hexagonal Sn₃Rh₉Gd₃Si₂ (P6̄2m, no. 189) was studied in PBE+U, where its volume of the unit cell equals 296.8 Å³ and its number of atoms in the cell equals 17.
Ru4GeSi3 (P4/mmm) was studied in r2SCAN, where its volume of the unit cell equals 101.5 Å³, its number of formula units Z equals 1 and its volume per atom equals 12.69 Å³.
BaPd3Ge (Imma) was studied in r2SCAN, where its volume of the unit cell (Z = 4) equals 435.8 Å³.
trigonal AlBSb₂ (P3̄m1, no. 164) was studied in LDA, where its volume of the unit cell equals 175.5 Å³ and its number of atoms in the cell equals 8.
Within PBEsol, monoclinic NiIrSi₂ (Pm, no. 6) is found to have a volume of the unit cell of 210.3 Å³ and a number of formula units Z of 4.
Within r²SCAN+rVV10, monoclinic In₂Ba₅O₂ (C2/m, no. 12) is found to have a volume of the unit cell (18 atoms) of 615.1 Å³.
Within r2SCAN, Sr3ZnTaNbO9 (P3m1) is found to have a volume of the unit cell of 194.9 Å³, a number of atoms in the cell of 15 and a volume per atom of 12.99 Å³.
Within PBE, orthorhombic indium vanadate is found to have a volume of the unit cell (24 atoms) of 338.9 Å³.
B1 scandium phosphide was studied in PBE, where its volume of the unit cell equals 149.9 Å³, its number of formula units Z equals 4 and its volume per atom equals 18.74 Å³.
monoclinic Au₂RbCs₃P₂ (Pm, no. 6) was studied in PBEsol, where its volume of the unit cell equals 260.8 Å³, its number of atoms in the cell equals 8 and its volume per atom equals 32.60 Å³.
Within PBEsol, tetragonal GaAu₂Y₃ (P4/mmm, no. 123) is found to have a volume of the unit cell (Z = 1) of 133.6 Å³ and a volume per atom of 22.27 Å³.
Within PBE, orthorhombic Ni₄Fe₆Re₂Pr (Immm, no. 71) is found to have a volume of the unit cell of 346.1 Å³, a number of atoms in the cell of 26 and a volume per atom of 13.31 Å³.
Within r2SCAN, orthorhombic Zr₂HfO₆ (Imma, no. 74) is found to have a volume of the unit cell of 512.6 Å³ and a number of atoms in the cell of 36.
Within r²SCAN+SOC, monoclinic Zn₂GeSeS₃ (Cm, no. 8) is found to have a volume of the unit cell of 308.7 Å³ and a number of atoms in the cell of 14.
rhombohedral Cs₃Sb₇ (R3m, no. 160) was studied in r²SCAN+rVV10, where its volume of the unit cell (hexagonal axes, 30 atoms) equals 1473 Å³.
tetragonal NbZnCsTe₄ (I4̄, no. 82) was studied in r2SCAN, where its volume of the unit cell equals 543.3 Å³ and its number of formula units Z equals 2.
TiW2NiSi4 (Pm) was studied in r2SCAN, where its volume of the unit cell (8 atoms) equals 109.1 Å³.
Mg2Ni10AsP3 (C2) was studied in HSE06, where its volume of the unit cell equals 396.1 Å³ and its number of formula units Z equals 2.
monoclinic Cd₂K₂Cs₂Te₃Se (C2, no. 5) was studied in optB88-vdW, where its volume of the unit cell (20 atoms) equals 784.3 Å³.
Within HSEsol, tetragonal iron monophosphide (FeP) (I4₁md, no. 109) (remark: doubtful) is found to have a volume of the unit cell (Z = 4) of 92.77 Å³.
tetragonal Al₄Pd₅Sc (P4/mmm, no. 123) was studied in r²SCAN+rVV10, where its volume of the unit cell equals 147.8 Å³ and its number of atoms in the cell equals 10.
Within PBEsol, wurtzite zinc telluride (P6₃mc, no. 186) is found to have a volume of the unit cell (4 atoms) of 111.7 Å³ and a volume per atom of 27.93 Å³.
Within r2SCAN, ZrTiGe2 (Cmcm) is found to have a volume of the unit cell of 293.9 Å³ and a number of formula units Z of 4.
monoclinic Cu₂GeTeS₂ (Cc, no. 9) was studied in r2SCAN, where its volume of the unit cell equals 500.4 Å³ and its number of formula units Z equals 4.
Within r2SCAN, tetragonal Sn₄RhRu (I4/mcm, no. 140) is found to have a volume of the unit cell of 475.9 Å³, a number of formula units Z of 4 and a volume per atom of 19.83 Å³.
tetragonal RuMnCaSi₂ (I4̄m2, no. 119) was studied in r2SCAN, where its volume of the unit cell (Z = 2) equals 167.2 Å³.
Within HSE06, hexagonal Ag₂Ba₂AsSb (P6̄m2, no. 187) is found to have a volume of the unit cell of 179.8 Å³ and a number of formula units Z of 1.
orthorhombic ReMo₃S₈ (Imm2, no. 44) was studied in GFN1-xTB (tight binding) (remark: doubtful: it relaxed to a cell whose proportions differ from the given one's by over 8%), where its volume of the unit cell (24 atoms) equals 425.6 Å³.
Mg2Ge3O8 (C2/m) was studied in r2SCAN, where its volume of the unit cell (Z = 2) equals 268.8 Å³.
Within r²SCAN+SOC, hexagonal GaPtSr (P6̄m2, no. 187) is found to have a volume of the unit cell (3 atoms) of 72.97 Å³.
Within r2SCAN, tetragonal ordered Hg₀.₂Mg₀.₈S (I4̄m2, no. 119) is found to have a volume of the unit cell of 466.3 Å³ and a number of atoms in the cell of 20.
orthorhombic SnCo₅La₁₂ (Immm, no. 71) was studied in r2SCAN, where its volume of the unit cell (36 atoms) equals 1015 Å³.